Computed values

Formula & Symmetry & Theory & Result \\
\hline
NbPt8Al2 & C2/m & DFT (r2SCAN) & hull distance 68 meV/atom; cohesive energy 6.08 eV per atom; electronic density of states at the Fermi level N(E$_{F}$) 0.60 per eV per atom; Sommerfeld parameter γ from the bare DOS at E$_{F}$ 15.6 mJ/(mol K²); D$_{calc}$ 17.02 g/cm^3; heat of formation with spin-orbit effects included -0.685 eV per atom \\
titanium molybdenum antimonide Ti$_{3}$Mo$_{3}$Sb$_{2}$ & R32 & DFT (r2SCAN) & hull distance 7 meV/atom; cohesive energy 4.86 eV per atom; electronic density of states at the Fermi level N(E$_{F}$) 0.48 per eV per atom; Sommerfeld parameter γ from the bare DOS at E$_{F}$ 9.04 mJ/(mol K²); D$_{calc}$ 8.41 g/cm^3; heat of formation with spin-orbit effects included -0.355 eV per atom \\
Ce$_{2}$O$_{4}$PuTe & P4/mmm & r2SCAN+U & hull distance 19 meV/atom; electronic density of states at the Fermi level N(E$_{F}$) 0.66 per eV per atom; Sommerfeld parameter γ from the bare DOS at E$_{F}$ 12.48 mJ/(mol K²); D$_{calc}$ 8.15 g/cm^3; DOS(E$_{F}$) (with SOC) 0.61 per eV per atom \\
titanium tantalum antimonide TiTaSb & I4/mmm & DFT (r2SCAN) & hull distance 5 meV/atom; cohesive energy 5.46 eV per atom; electronic density of states at the Fermi level N(E$_{F}$) 0.54 per eV per atom; Sommerfeld parameter γ from the bare DOS at E$_{F}$ 3.81 mJ/(mol K²); D$_{calc}$ 9.93 g/cm^3; heat of formation with spin-orbit effects included -0.395 eV per atom \\
Cu-Zn compound Cu$_{5}$Zn$_{4}$ & I4/mmm & DFT (r2SCAN) & hull distance 19 meV/atom; cohesive energy 2.90 eV per atom; electronic density of states at the Fermi level N(E$_{F}$) 0.26 per eV per atom; Sommerfeld parameter γ from the bare DOS at E$_{F}$ 5.58 mJ/(mol K²); D$_{calc}$ 8.66 g/cm^3 \\
calcium gold zinc germanide Ca$_{2}$AuZn$_{4}$Ge$_{3}$ & P-4m2 & DFT (r2SCAN) & hull distance 26 meV/atom; cohesive energy 2.94 eV per atom; electronic density of states at the Fermi level N(E$_{F}$) 0.23 per eV per atom; Sommerfeld parameter γ from the bare DOS at E$_{F}$ 5.5 mJ/(mol K²); D$_{calc}$ 6.62 g/cm^3; heat of formation with spin-orbit effects included -0.430 eV per atom \\
Ti4CrAl3 & P4/mmm & DFT (r2SCAN) & hull distance 71 meV/atom; cohesive energy 4.41 eV per atom; electronic density of states at the Fermi level N(E$_{F}$) 0.62 per eV per atom; Sommerfeld parameter γ from the bare DOS at E$_{F}$ 11.60 mJ/(mol K²); D$_{calc}$ 4.32 g/cm^3 \\
yttrium iridium indium silicide Y$_{3}$IrIn$_{3}$Si$_{2}$ & P-62m & DFT (r2SCAN) & hull distance 59 meV/atom; cohesive energy 4.77 eV per atom; electronic density of states at the Fermi level N(E$_{F}$) 0.22 per eV per atom; Sommerfeld parameter γ from the bare DOS at E$_{F}$ 4.77 mJ/(mol K²); D$_{calc}$ 7.35 g/cm^3; heat of formation with spin-orbit effects included -0.765 eV per atom \\